{"formula": "CuZnO2", "sg": "C2/m, no. 12", "xc": "r2SCAN+D3(BJ)", "conventional cell volume [Å³]": 149.7, "number of formula units Z": 4}